| compound | symmetry | functional | thermal pressure at 300 K (a) [MPa/K] | thermal pressure at 300 K (b) [MPa/K] | thermal pressure at 300 K (c) [MPa/K] |
|---|---|---|---|---|---|
| Ru2SrP2 | I4/mmm | DFT-r2SCAN | 2.4 | 2.4 | 2.3 |